Computed values

Mo3Ti5 (space group Pmm2, orthorhombic), (0 0 1) facet | r²SCAN (remark: on the first side of (001), next to Ti) | barrier to splitting adsorbed CH4 in r2SCAN 0.65 eV | barrier to splitting gaseous CH4 in r2SCAN 0.551 eV | energy of CH4's fragments side by side in r2SCAN -0.81 eV | transition-state energy for splitting CH4 in r2SCAN 0.55 eV